Computed values

Crystal; Symmetry; Method; Remark; Result
Pt₆Tl₄B; R3̄m; r²SCAN; -; magnetic moment 0.00 μB per formula unit
CoMo₃; R3̄m; GGA-PBEsol; not the ground state; magnetic moment 0.00 μB/formula unit